When rhombohedral Cu7Se4 (copper selenide) (R-3m, No. 166) is calculated with r²SCAN, the cell volume V (hexagonal axes) is 1199 Å³ and the number of formula units Z is 6. We ran r²SCAN on monoclinic Ti3NiPd3As4 (titanium nickel palladium arsenide) (Pm, No. 6) and found that its cell volume V is 177.4 Å³ and its number of atoms in the cell is 11. We ran GFN1-xTB (tight binding) on trigonal SnGe2Si9 (P31m, No. 157) and found that its cell volume V is 275.7 Å³ and its number of formula units Z is 1. We ran r²SCAN on cubic Rb2NaGdH6 (rubidium sodium gadolinium hydride) (Fm-3m, No. 225) and found that its cell volume V (Z = 4) is 750.8 Å³. We ran PBEsol on RhAuCu4 (Pmmm) and found that its cell volume V is 77.56 Å³, its number of atoms in the cell is 6 and its volume per atom is 12.93 Å³. When tetragonal Os4Pt5 intermetallic (I4/mmm, No. 139) is calculated with HSE06, the cell volume V (Z = 2) is 261.9 Å³. We ran MS2 on rhombohedral Li2MoO4 (lithium molybdenum oxide) (R-3, No. 148) and found that its cell volume V (hexagonal axes, Z = 18) is 1686 Å³. When orthorhombic TaIrSi (tantalum iridium silicide) (Pnma, No. 62) is calculated with PET-OMat-S (machine-learned potential), the cell volume V (Z = 4) is 179.3 Å³. We ran vdW-DF2 on orthorhombic NbPtPd4 intermetallic (Cmmm, No. 65) and found that its cell volume V is 206.6 Å³ and its number of atoms in the cell is 12. When Pb4GeS4Se (R3m) is calculated with r²SCAN, the cell volume V (hexagonal axes) is 778.3 Å³, the number of formula units Z is 3 and the volume per atom is 25.94 Å³. We ran r²SCAN on cubic Na2CaSiO4 (P213, No. 198) and found that its cell volume V (32 atoms) is 409.6 Å³. We ran PBEsol on hexagonal Hg2NCl (P63/mmc, No. 194) and found that its cell volume V (16 atoms) is 416.1 Å³ and its volume per atom is 26.01 Å³. When orthorhombic GePb5C5Sn (Pmm2, No. 25) is calculated with PBEsol, the cell volume V is 238.9 Å³ and the number of formula units Z is 1. We ran PBEsol on Ca4Bi2O (I4/mmm) and found that its cell volume V is 360.5 Å³ and its number of formula units Z is 2. We ran LAK on rhombohedral In5P4As (R3m, No. 160) and found that its cell volume V (hexagonal axes) is 820.1 Å³ and its number of formula units Z is 3. When tetragonal FeOF (P41212, No. 92) is calculated with MACE-MPA-0 (machine-learned potential) (remark: not the ground state), the cell volume V is 149.2 Å³ and the number of formula units Z is 4. We ran r²SCAN on ScIrGa (Pnma) and found that its cell volume V is 203.5 Å³ and its number of atoms in the cell is 12. When trigonal Cr3ZrCN3 (P3m1, No. 156) is calculated with PBEsol, the cell volume V is 71.98 Å³, the number of formula units Z is 1 and the volume per atom is 8.997 Å³. We ran r²SCAN on tetragonal SrCu2As4 (strontium copper arsenide) (I4/mmm, No. 139) and found that its cell volume V is 308.6 Å³ and its number of formula units Z is 2. When tetragonal ScF3 (scandium fluoride) (P4/mbm, No. 127) is calculated with r²SCAN, the cell volume V (8 atoms) is 129.9 Å³ and the volume per atom is 16.24 Å³. When orthorhombic Sr2CuNb5O10 (strontium copper niobium oxide) (Pma2, No. 28) is calculated with r²SCAN, the cell volume V (72 atoms) is 937.4 Å³. When tetragonal ZnGaAl2 intermetallic (P4/mmm, No. 123) is calculated with r²SCAN, the cell volume V (4 atoms) is 63.32 Å³. When cubic AuCdPb intermetallic (F-43m, No. 216) is calculated with r²SCAN, the cell volume V is 302.6 Å³ and the number of formula units Z is 4. When tetragonal AuAlTi2O6 (gold aluminum titanium oxide) (P4/mmm, No. 123) is calculated with MACE-MPA-0 (machine-learned potential), the cell volume V is 111.5 Å³, the number of atoms in the cell is 10 and the volume per atom is 11.15 Å³.